With r²SCAN, we obtain for Ac1 Li1 O5 U1 [No. 15] an electron effective mass of 33.00 electron masses. With r2SCAN+rVV10, we obtain for Ca1 Cl6 In1 Tl1 [No. 163] an electron effective mass of 1.30 electron masses. Calculations on SnSi4C5 [P3m1] with AK13 yield an electron effective mass of 0.41 electron masses. Calculations on Cl8 Cs1 Rb2 W1 [No. 2] with r2SCAN+U+rVV10 yield an electron effective mass of 4.10 electron masses. Calculations on Y2Br3 (yttrium sesquibromide) [No. 12] with r2SCAN+rVV10 yield an electron effective mass of 1.80 electron masses. Calculations on cuprite (dicopper oxide) (+2.25% shear, axes [110] and [001]) with BEEF-vdW yield an electron effective mass of 0.89 electron masses. Measurements on unstrained Cu2O (Pn-3m) find an electron mass of 1 m_e. Calculations on Mn1 Na1 O4 Pb1 [No. 74] with r2SCAN+U yield an electron effective mass of 0.42 electron masses. Calculations on K3LaEr2Se6 [C2/m] with r2SCAN+rVV10 yield an electron effective mass of 0.58 electron masses. Calculations on Be1 Ge1 Li1 Na1 Se4 [No. 82] with HSE03 yield an electron effective mass of 0.68 electron masses. With r²SCAN, we obtain for SrC2 (strontium dicarbide) [No. 71] an electron effective mass of 0.69 electron masses. Calculations on Sr2CdO3 [I4/mmm] with EV93 yield an electron effective mass of 0.38 electron masses. With GLLB-SC, we obtain for Ca2 Hf1 O6 Ti1 [No. 87] (at 6 GPa) (remark: doubtful) an electron effective mass of 1.14 electron masses. Calculations on GdCrSeO6 [P-31c] with r2SCAN+U yield an electron effective mass of 2.00 electron masses. Calculations on Br5 Cs2 Hf1 I1 [No. 107] (biaxially strained by +2% in the (110) plane) with r²SCAN (remark: doubtful) yield an electron effective mass of 1.65 electron masses. With r2SCAN+rVV10, we obtain for RbCeSe2 [P63/mmc] an electron effective mass of 17.00 electron masses. With r²SCAN, we obtain for C1 F2 Gd1 Y1 [No. 156] an electron effective mass of 0.66 electron masses.